| composition | Sommerfeld coefficient [mJ/(mol K²)], measured |
|---|---|
| In | 1.7 |
| MoC0.5B0.5 (orthorhombic) | 4.24 |
| Zn | 0.63 |
| YNi5 (polycrystal, Haucke compound) | 36.42 |
| Au | 0.736 |
| Ti0.5Pd0.31Fe0.19 (martensitic transformation suppressed) | 5.4 |
| Nb0.3Mo0.7 | 1.46 |
| Rh | 4.89 |
| SrPt2Sb2 (polycrystal) | 9.2 |
| CePt3Si (normal state, extrapolated from below Néel temperature) | 335 |
| URu2Si2 | 180 |
| Ti0.5Nb0.5 | 10.76 |